Simulation summary

At the PET-OMAD-S (machine-learned potential) level, SiSn (space group #44) shows a unit cell volume of 321.0 Å³ and a number of formula units Z of 6.
At the PET-MAD-S 1.6 (machine-learned potential) level, In3GaN4 (space group P63mc) shows a unit cell volume of 230.5 Å³ and a number of formula units Z of 2.
According to DFT (r2SCAN), PtNb (space group #62) has a unit cell volume (Z = 8) of 265.2 Å³.
At the MEAM (force field) level, Ni<sub>3</sub>Co (space group #166) shows a unit cell volume (hexagonal axes, Z = 3) of 131.5 Å³ and a volume per atom of 10.96 Å³.
According to TPSS, potassium germanium iodide (space group #221) has a unit cell volume (Z = 1) of 204.4 Å³ and a volume per atom of 40.87 Å³.
According to HSEsol, Ag2Mo2O7 (space group P-1) has a unit cell volume of 290.4 Å³ and a number of atoms in the cell of 22.
At the r2SCAN+rVV10 level, Ti<sub>2</sub>Sn<sub>2</sub>S<sub>3</sub>Te<sub>5</sub> (space group #156) shows a unit cell volume of 316.8 Å³, a number of formula units Z of 1 and a volume per atom of 26.40 Å³.
At the DFT (r2SCAN) level, MnNb<sub>4</sub>C<sub>2</sub> (space group #63) shows a unit cell volume of 383.6 Å³ and a number of formula units Z of 4.
At the hybrid DFT (HSE06) level, GaInMg<sub>5</sub>Ca (space group #15) shows a unit cell volume (Z = 4) of 764.2 Å³ and a volume per atom of 23.88 Å³.
At the DFT (r2SCAN) level, ScWCu2C (space group P1) shows a unit cell volume (Z = 6) of 397.8 Å³ and a volume per atom of 13.26 Å³.
According to DFT (PBEsol), WGa2 (space group R-3m) has a unit cell volume (hexagonal axes) of 294.4 Å³, a number of atoms in the cell of 18 and a volume per atom of 16.36 Å³.
According to DFT (PBE), Nb<sub>3</sub>TaCP<sub>3</sub> (space group #160) has a unit cell volume (hexagonal axes) of 360.9 Å³, a number of formula units Z of 3 and a volume per atom of 15.04 Å³.
According to r2SCAN+rVV10, BaGeF<sub>4</sub> (space group #39) has a unit cell volume (24 atoms) of 387.4 Å³.
According to DFT (r2SCAN), zinc silicate (space group #62) has a unit cell volume (28 atoms) of 295.1 Å³.
At the DFT (r2SCAN) level, LiMo3N4 (space group R3m) shows a unit cell volume (hexagonal axes, Z = 3) of 234.2 Å³.
According to DFT (LDA), Pd<sub>2</sub>SrSiAs (space group #107) has a unit cell volume of 181.5 Å³, a number of formula units Z of 2 and a volume per atom of 18.15 Å³.
At the PET-OMat-S (machine-learned potential) level, Nb3WC4 (space group R-3m) shows a unit cell volume (hexagonal axes, Z = 3) of 268.5 Å³.
At the r2SCAN+rVV10 level, Li<sub>2</sub>ICl (space group #115) shows a unit cell volume of 102.1 Å³, a number of formula units Z of 1 and a volume per atom of 25.52 Å³.
According to DFT (PBEsol), Sn<sub>5</sub>C<sub>3</sub> (space group #121) has a unit cell volume (16 atoms) of 315.0 Å³ and a volume per atom of 19.69 Å³.
At the r2SCAN+rVV10 level, ZnHg<sub>2</sub>Te<sub>3</sub> (space group #9) shows a unit cell volume of 775.2 Å³ and a number of formula units Z of 4.
According to DFT (r2SCAN), Rb3GaH6 (space group Fm-3m) has a unit cell volume of 687.6 Å³ and a number of formula units Z of 4.
According to hybrid DFT (HSE06), indium(I) sulfide (space group #164) has a unit cell volume (Z = 1) of 77.70 Å³.
According to PET-OMAD-S+D3(BJ) (machine-learned potential), MgPb<sub>2</sub>I<sub>6</sub> (space group #162) has a unit cell volume of 324.7 Å³, a number of formula units Z of 1 and a volume per atom of 36.07 Å³.
At the DFT (r2SCAN) level, rock-salt vanadium carbide (space group #225) shows a unit cell volume of 71.71 Å³ and a number of atoms in the cell of 8.
At the DFT (r2SCAN) level, Mg<sub>6</sub>Te<sub>5</sub>Se (space group #12) shows a unit cell volume of 606.6 Å³, a number of formula units Z of 2 and a volume per atom of 25.27 Å³.
At the OFR2 level, HgAuMn (space group #107) shows a unit cell volume of 105.3 Å³ and a number of atoms in the cell of 6.
According to DFT (PBE), Ti<sub>3</sub>ZrO<sub>8</sub> (space group #65) has a unit cell volume of 270.1 Å³, a number of formula units Z of 2 and a volume per atom of 11.25 Å³.
According to DFT (PBEsol), Ni2ZnGe (space group Fm-3m) has a unit cell volume (Z = 4) of 187.5 Å³ and a volume per atom of 11.72 Å³.
According to DFT (PBEsol), In9SnBi2 (space group P4/mmm) has a unit cell volume (Z = 1) of 322.1 Å³.
At the rSCAN level, ZnCdTe<sub>2</sub> (space group #156) shows a unit cell volume of 126.6 Å³ and a number of formula units Z of 1.
At the rMS-RPBEl level, Ta<sub>3</sub>TiC<sub>2</sub>Pb<sub>2</sub> (space group #156) shows a unit cell volume of 128.9 Å³ and a number of formula units Z of 1.
According to DFT (PBE), niobium phosphide (space group #225) has a unit cell volume of 130.2 Å³ and a number of formula units Z of 4.